Simulation summary

PuFeAl$_2$ (space group Cmcm, no. 63); r2SCAN; share of the positive part of the expansion at 300 K that modes with a negative Grüneisen parameter cancel, by r2SCAN 0.00 %; mean linear thermal expansion at 300 K in the full quasi-harmonic approximation by r2SCAN 13.2 10⁻⁶/K
NaNb3O8 (space group P21/c); r2SCAN; share of the positive part of the expansion at 300 K that modes with a negative Grüneisen parameter cancel, by r2SCAN 1 %; mean linear thermal expansion at 300 K in the full quasi-harmonic approximation by r2SCAN 8.0 10⁻⁶/K; thermoelastic relaxation strength at 300 K by r2SCAN 6.29 parts per thousand
PtHfO$_4$ (space group Pmn2$_1$, no. 31); r2SCAN; share of the positive part of the expansion at 300 K that modes with a negative Grüneisen parameter cancel, by r2SCAN 9 %; mean linear thermal expansion at 300 K in the full quasi-harmonic approximation by r2SCAN 3.7 10⁻⁶/K
V$_3$Cr$_3$C (space group Fd$\bar{3}$m, no. 227); r2SCAN; share of the positive part of the expansion at 300 K that modes with a negative Grüneisen parameter cancel, by r2SCAN 0.00 %; mean linear thermal expansion at 300 K in the full quasi-harmonic approximation by r2SCAN 5.9 10⁻⁶/K